LaMg4Zn8 [I4/mmm] | r²SCAN | volume-normalized absorption cross section of a small nanosphere in water (400–700 nm) 9.9 μm²/μm³ | volume-normalized absorption cross section of a small nanosphere in water (700–1350 nm) 2.6 μm²/μm³